Simulation summary

HSE06 gives Zr4HfAlN6 [C2/m, monoclinic] ((001)-plane biaxial strain: -1%) a N(E) within ~0.4 eV of EF of 0.209 states/eV per atom, a strain energy per atom of 3.289 meV per atom and a mean biaxial stress (tension positive) of -4.212 GPa.